{"formula": "LaSi2P6", "sg": "Cmc21", "case": "P vacancy, site 4a at 0 0.08 0.72", "xc": "HSE", "transition level above valence band (+1/-1) [eV]": 0.74, "transition level below conduction band (+1/-1) [eV]": 0.72, "transition level above valence band (-1/-2) [eV]": 0.82, "transition level below conduction band (-1/-2) [eV]": 0.64, "transition level above valence band (-2/-3) [eV]": 1.12, "transition level below conduction band (-2/-3) [eV]": 0.34}
{"formula": "Ga₂CuRbCl₈", "sg": "P3̄, trigonal", "xc": "r2SCAN+rVV10 shifted to the HSE06 gap", "refractive index at 589 nm (across c)": 1.81, "refractive index at 589 nm (along c)": 1.79}
{"formula": "MgCu₂SiSe₄", "sg": "I4̄2m, tetragonal", "xc": "r2SCAN + spin-orbit coupling", "undoped Seebeck coefficient (a, 900 K) [μV/K]": -458, "undoped Seebeck coefficient (c, 900 K) [μV/K]": -519}
{"formula": "Mn₂MgSb₄O₁₂", "sg": "P1, triclinic", "xc": "r2SCAN+U", "mean Bader basin volume (Mg) [Å³]": 4.8, "mean Bader basin volume (Mn) [Å³]": 11.8, "mean Bader basin volume (Sb) [Å³]": 11.4, "mean Bader basin volume (O) [Å³]": 14.6}
{"formula": "CaMg2Au", "sg": "Cmcm", "case": "dilute Si solute", "xc": "r²SCAN", "remark": "it replaces Au", "heat of solution at saturation [eV]": 0.39, "change of volume [Å³ per solute atom]": -5.0}
{"formula": "ThS₃", "sg": "Cmcm, orthorhombic", "xc": "r2SCAN+rVV10", "electron mass (along a) [m_e]": 0.30, "electron mass (along c) [m_e]": 6.5, "electron mass (along b) [m_e]": 33}
{"formula": "Al₃Cr", "sg": "Pm3̄m, cubic", "xc": "r²SCAN", "nearest neighbours (Cr–Al) [Å]": 2.75}
{"formula": "Ni₂LaBaAs₂", "sg": "P3̄m1, trigonal", "xc": "r²SCAN", "field gradient Vzz (As) [×10²¹ V/m²]": -5.89, "field gradient's asymmetry (As)": 0.00, "quadrupole coupling size (As) [MHz]": 44.3, "highest NQR line (As) [MHz]": 22.1}